* GdHI2 (P63/mmc): HSE06 hybrid DFT theoretical direct gap Eg^dir 3.85 eV, theoretical Eg^SOC 3.41 eV
* CrNiO4 (Cmcm): r2SCAN+U root-mean-square displacement of Ni along one axis at 0 K 0.040 Å, root-mean-square displacement of Cr along one axis at 0 K 0.037 Å, root-mean-square displacement of O along one axis at 0 K 0.058 Å
* ReO3-type WO3, +4.5% shear strain between [110] and [001]: DFT (PBEsol) strain energy Es 5.930 meV per atom, shear component of the stress tensor 3.147 GPa
* Ga2Pt2MgCa (P-3m1): r2SCAN meta-GGA theoretical Eg^SOC 0.00 eV
* Sc4ON (Imma): r2SCAN meta-GGA heat of formation -1.8 eV atom⁻¹
* MnHfSi (P-62m): r2SCAN meta-GGA number of electrons in occupied 5d states per Hf atom 3.3, occupied Hf 5d band centre relative to EF -2.44 eV, number of electrons in occupied 3d states per Mn atom 5.7, occupied Mn 3d band centre relative to EF -2.53 eV, number of electrons in occupied 3p states per Si atom 3.2, occupied Si 3p band centre relative to EF -3.41 eV
* L12 Cu3Ag (Pm-3m): optB88-vdW theoretical electronic band gap 0.0 eV
* Ta4NiP (I422): r2SCAN meta-GGA rigidity modulus 145 GPa, Young's modulus E 363 GPa, Poisson's ratio (μ) 0.25, theoretical density 14.6 g cm⁻³, bulk modulus (K) 242 GPa, universal anisotropy index (5G_V/GR + KV/KR − 6) 0.03
* Ga3Cu4PdCa2 (P-4m2): r2SCAN meta-GGA average Ca Bader charge 1.41 e, average Pd Bader charge -0.68 e, average Cu Bader charge -0.41 e, average Ga Bader charge -0.16 e
* double perovskite RuLuSr2O6, at 600 K: r2SCAN meta-GGA lattice thermal conductivity κL 1.9 W m⁻¹ K⁻¹, phonon thermal conductivity of the isotopically pure crystal 1.9 W m⁻¹ K⁻¹, phonon thermal conductivity for a grain size of 100 nm 1.6 W m⁻¹ K⁻¹, lattice thermal diffusivity 0.64 mm²/s, isochoric heat capacity Cv 2.93 MJ/(m³ K), heat-capacity-weighted anharmonic linewidth (% of frequency) 6.1
* (11-20) NiPt2Ti3Ge3 surface (P3m1), 8.2 Å film: SOGGA surface electron affinity χ 4.1 eV
* CuYMgAsP (Cm): HSE06 hybrid DFT harmonic mean of the directional hole effective masses 0.240 m_0, ΔH_mix relative to MgYCuP2 (P3m1) and MgYCuAs2 (P3m1) 4.308 meV per atom
* Rh2TeO6 (P42/mnm): r2SCAN meta-GGA heat of formation -1.0 eV atom⁻¹
* Al2PbS4 (Cccm), holes: r2SCAN+SOC highest power factor normalised by the relaxation time at 300 K 18 ×10¹⁰ W/(m K² s), highest power factor normalised by the relaxation time at 600 K 37 ×10¹⁰ W/(m K² s), highest power factor normalised by the relaxation time at 900 K 47 ×10¹⁰ W/(m K² s)
* Gd2Cu2O2TeSe (P4mm): r2SCAN meta-GGA absolute value of eQV_zz/h at the oxygen nucleus 0.340 MHz, O NQR frequency ν_NQR (highest line) 0.093 MHz, EFG tensor eigenvalue Vzz for Te 13.4 ×10²¹ V/m², Te quadrupolar asymmetry parameter ηQ 0.00, EFG tensor eigenvalue Vzz for Se -1.07 ×10²¹ V/m², Se quadrupolar asymmetry parameter ηQ 0.00
* IrScBi2O8 (Cmmm): r2SCAN meta-GGA number of electrons in occupied 6s states per Bi atom 1.4, occupied Bi 6s band centre relative to EF -9.33 eV, number of electrons in occupied 6p states per Bi atom 1.1, occupied Bi 6p band centre relative to EF -5.41 eV, number of electrons in occupied 3d states per Sc atom 1.1, occupied Sc 3d band centre relative to EF -4.02 eV